r2SCAN+rVV10 run on WSi2N4(0001) surface (space group No. 194) finished: surface semilocal electron affinity = 3.00 eV, surface semilocal ionisation energy = 5.09 eV